HgNa2Se2 (I4/mmm) was studied in r2SCAN+rVV10, where its cell volume V equals 287.2 Å³ and its number of atoms in the cell equals 10.